Calculated properties

Calculations on Tl3AgU2Se6 (C2/m) with HSE06 yield a computed energy band gap of 1.72 eV.
With HSE06, we obtain for HfTiON2 (I4mm) a computed energy band gap of 2.14 eV.
Calculations on K3Ag(SCN)4 (P21/c) with HSE06 yield a computed energy band gap of 4.83 eV.
With LDA, we obtain for Si2HCl5 (P21/c) (at 1 GPa) a computed energy band gap of 4.45 eV.
Calculations on CuSe6Cl2 (P-1) with HSE06 yield a computed energy band gap of 1.36 eV.
Calculations on MgHfSb (P4/nmm) with WC yield a computed energy band gap of 0.00 eV.
Calculations on indium(II) sulfide (Pnnm) (-1% biaxial strain in the (100) plane) with RS-DDH yield a computed energy band gap of 2.32 eV. When unstrained InS (orthorhombic, Pnnm) is measured, the band gap is 2.07 eV (4.2 K).
Calculations on HfV6P4 (P-6m2) with r2SCAN yield a computed energy band gap of 0.00 eV.
Calculations on Pt2In (P63/mmc) (+2% biaxial strain in the (0001) plane) with LDA yield a computed energy band gap of 0.00 eV.
With HSE06, we obtain for LiZnGaO3 (P21) a computed energy band gap of 4.11 eV.
Calculations on Ag2Au (I4/mmm) (+3% biaxial strain in the (001) plane, other dimensions held) with HSEsol+SOC yield a computed energy band gap of 0.00 eV.
Calculations on Ta2MnAu9 (P4/mmm) with HSE06 yield a computed energy band gap of 0.00 eV.